r2SCAN meta-GGA predicts that MgSeO3 in Pnma (temperature: 300 K) has a κL of 6.2 W/m-K, a lattice thermal conductivity κ_pure of isotopically pure material of 6.3 W/m-K, a lattice thermal conductivity κL for 100 nm grains of 4.6 W/m-K, a lattice thermal diffusivity of 2.2 mm²/s, a volumetric specific heat at constant volume of 2.75 MJ/(m³ K) and a heat-capacity-weighted anharmonic linewidth-to-frequency ratio in percent of 1.8. r2SCAN meta-GGA predicts that K4ThO4 in C2/m has a LTC in the direction of easiest heat flow at 300 K from the phonon Boltzmann equation at the r2SCAN level of 6.02 W/m-K.